First-principles data

r2SCAN+rVV10 gives La4Ir2I (R-3m, No. 166) a total magnetic moment per atom of 0.00 Bohr magnetons per atom.